First-principles data

| formula | symmetry | system | functional | δIS (Np, rel. to NpAl2) [mm/s] |
|---|---|---|---|---|
| Rb3UNp3S8 | R-3m, no. 166 | Mössbauer hyperfine parameters of 237Np | r2SCAN+rVV10 | 21 |